Compound, Space group, Theory, Gap slope with pressure [meV/GPa], Computed gap slope with log volume [eV], Computed least direct gap slope with log volume [eV], Hydrostatic bulk modulus [GPa]
Cs2K2B10O17, C2/c, r²SCAN, 183, -4.97, -5.07, 27.1